DFT results

formula  space group  method  largest spin moment within a sphere [μB]
CuIrNi2  P4/mmm, No. 123  r²SCAN  0.63